Simulation summary

cubic perovskite KZnF3; rSCAN; theoretical E_gap: 4.58 eV
SrMg6Al2 in P4/mmm, #123; PBEsol+D3(BJ); density of states N(E) averaged over approximately E_F ± 0.2 eV: 0.399 states/eV per atom
(110)-oriented Cs2TaCl6 surface in Fm-3m, #225, outermost layer 2 Cl, subsurface Cs2TaCl2, from the bulk band edges; r2SCAN+rVV10; surface electron affinity χ: 3.98 eV
CrAuAl2 in P4/mmm, #123; DFT-r2SCAN; shortest Au–Al bond length: 2.75 Å; shortest Cr–Al bond length: 2.75 Å
2H-MoS2, Se_S defect, sublattice concentration 1/16; HSE06+D3(BJ); theoretical maximum bandgap in the neighbourhood of the Fermi energy: 1.400 eV; theoretical energy of the lowest unoccupied state relative to the highest occupied state: 1.400 eV
V5NiPd4 in P4/mmm, #123; DFT-r2SCAN; N(E_F): 0.91 per eV per atom
Ba3AcIr2O9 in P63/mmc; DFT-r2SCAN; ρ × λ (worst axis): 103 ×10⁻¹⁶ Ω m²; current spin polarisation P: -96 %
AgCuS (110)/CuInS2 (110) stack; r2SCAN+rVV10; interfacial work of separation: 0.61 J m-2; shortest interfacial contact distance: 2.21 Å; interface dipole: -0.23 eV
La5P4O in I4; r2SCAN+rVV10; shortest La–O bond length: 2.32 Å; shortest La–P bond length: 2.94 Å
zinc-blende BeS in F-43m, (110) surface; r2SCAN+rVV10; surface energy per unit area: 0.87 J m-2
Rh2AgB in R3m; DFT-r2SCAN; E_f: -0.15 eV/atom
V3Cr3B4 in Amm2, #38; DFT-r2SCAN; cell volume per atom: 9.3 Å^3/atom
infinite-layer SrCuO2 in P4/mmm, #123; HISS; density of states N(E) averaged over approximately E_F ± 0.2 eV: 0.135 states/eV per atom
ScRhPt2 in P4/mmm, +1% uniaxial strain along [100]; revTPSS; cell volume per atom: 15.3 Å^3/atom
RuTe2 in Pa-3, #205; DFT-r2SCAN; rms vibrational amplitude of ruthenium along a single axis at T = 298 K: 0.056 Å; rms vibrational amplitude of tellurium along a single axis at T = 298 K: 0.061 Å
YAl4N5 in Cmc2_1, #36; DFT-r2SCAN; mass density: 3.82 g/cc; energy above the convex hull of competing phases: 98 meV atom⁻¹; energy of cohesion: 5.84 eV/atom
a-SiAlBON (21.5 at.% Si, 8.4 at.% Al, 8.4 at.% B, 48 at.% O and 13.6 at.% N); r2SCAN+rVV10 (remark: a learned potential made the glass); longitudinal elastic wave speed: 6.87 km/s; shear wave velocity: 3.94 km/s
In0.625Al0.375P0.375Sb0.625/InAs0.6875P0.3125 on InAs(110); HSE06 + spin-orbit coupling; conduction band discontinuity ΔE_c (positive if higher in InAs0.6875P0.3125): -0.827 eV; valence band discontinuity ΔE_v (positive if higher in In0.625Al0.375P0.375Sb0.625): 0.344 eV; theoretical band gap of In0.625Al0.375P0.375Sb0.625: 0.958 eV; theoretical band gap of InAs0.6875P0.3125: 0.475 eV
Sr2TeH2 in I4/mmm, I substituting for Te, 1 in 9; vdW-DF-cx (remark: doubtful: it includes the strain energy of another functional's geometry); substitution energy: 0.19 eV
V7Ge in Pm-3; DFT-r2SCAN; N(E_F): 0.88 per eV per atom
LaPt2Zn5 in Immm, #71; DFT-r2SCAN; Bader volume averaged over La sites: 21.9 Å3; Bader volume averaged over Pt sites: 23.7 Å3; Bader volume averaged over Zn sites: 15.0 Å3
YCo3P2 in Pmmn, #59; DFT-r2SCAN; Y-4d N(E_F) per eV per Y atom: 0.47; Co-3d N(E_F) per eV per Co atom: 0.56; P-3p N(E_F) per eV per P atom: 0.18
chalcopyrite CdSnP2; PET-OMAD-S (machine-learned potential); elastic stiffness c44: 41.15 GPa; VRH Poisson's ratio: 0.286; polycrystalline P-wave velocity: 4.559 km/s; polycrystalline transverse sound velocity: 2.494 km/s; Debye temperature from elastic constants: 283.0 K [experiment: Debye temperature = 264 K (chalcopyrite)]
ScNbO4 in I41/a; DFT-r2SCAN (remark: elastically unstable); C16: 42.8 GPa
SrCaO2 in R-3m, #166, biaxial ε_∥ = +2%, (0001) plane; PET-OMat-S+D3(BJ) (machine-learned potential); cell volume per atom: 15.8 Å^3/atom
YRhIr2B2 in Cmmm, #65; DFT-r2SCAN; plasma frequency ω_p: 4.49 eV; square root of the mean-square Fermi velocity: 5.83 ×10⁵ m/s; product of electrical resistivity ρ and carrier mean free path λ: 14.9 ×10⁻¹⁶ Ω m²; minimum plasma frequency: 3.02 eV; maximum plasma energy ħω_p: 6.44 eV; product of resistivity and electron mean free path along the most favourable axis: 7.68 ×10⁻¹⁶ Ω m²
Ti3Pd5/ZnSe (001) metal-semiconductor junction; r2SCAN with HSE06 band edges (remark: this method failed its lab check); electron injection barrier: 1.06 eV; hole injection barrier: 1.23 eV
alpha-AlH3; r2SCAN shifted to the HSE06 gap; photon energy hν at the 1 per micron onset of direct absorption: 5.32 eV; theoretical onset energy in excess of the band gap E_g: 1.87 eV; photon energy hν at the 10 per micron onset of direct absorption: 5.92 eV; α_dir(589 nm): 0.00 per μm; ideal solar conversion efficiency of a 0.5 micron thick PV cell without phonon-assisted absorption: 0.0 %
SrCu2ZnAl in Imm2, #44; DFT-r2SCAN; real relative permittivity (n² − k²) at 633 nm: -17; Im(ε) at 633 nm: 14
K6Au4BrCl in I4/mmm, #139; r2SCAN+D4 (remark: doubtful: it includes the strain energy of another functional's geometry); E_f: -0.87 eV/atom
RhCuZn3 in Cmcm, #63; DFT-r2SCAN; theoretical E_gap: 0.00 eV
CuPtPS2 in Cmc2_1, #36, hole carriers; HSE06 + spin-orbit coupling; (PF/τ)_max (300 K): 3.4 ×10¹⁰ W/(m K² s); (PF/τ)_max (600 K): 8.5 ×10¹⁰ W/(m K² s); (PF/τ)_max (900 K): 15 ×10¹⁰ W/(m K² s)